Simulation summary

r2SCAN gives orthorhombic calcium titanium trioxide [Pnma, orthorhombic] a unit cell volume of 224.3 Å³ and a number of atoms in the cell of 20.

PBEsol gives Na2CdSe2 [Ibam] a unit cell volume (Z = 4) of 516.0 Å³ and a volume per atom of 25.80 Å³.

PBE gives tetragonal NaSiB [P4/nmm, tetragonal] a unit cell volume of 102.8 Å³ and a number of atoms in the cell of 6.

r2SCAN+rVV10 gives triclinic GdIn$_7$Se$_{20}$ [P1, triclinic] a unit cell volume of 802.5 Å³ and a number of formula units Z of 1.

r2SCAN gives orthorhombic Y$_2$PtSe [Cmcm, orthorhombic] a unit cell volume of 373.8 Å³ and a number of formula units Z of 4.

r2SCAN+U predicts that monoclinic Ca$_2$NiPtO$_6$ [C2/m, monoclinic] has a unit cell volume (Z = 2) of 228.6 Å³.

PBEsol predicts that Y3ZnGa2 [I4/mmm] has a unit cell volume of 523.7 Å³ and a number of atoms in the cell of 24.

HSE06 gives hexagonal CsCuSe [P6$_3$/mmc, hexagonal] a unit cell volume of 173.7 Å³ and a number of formula units Z of 2.